Calculated properties

Within r2SCAN, Sc$_4$SbTe$_4$ in I4/m, no. 87 is found to have a unit-cell volume (Z = 2) of 505.7 Å³.
FeCo$_7$ in Fm-3m, no. 225 was studied in LAK, where its unit-cell volume equals 373.8 Å³, its number of formula units Z equals 4 and its volume per atom equals 11.68 Å³.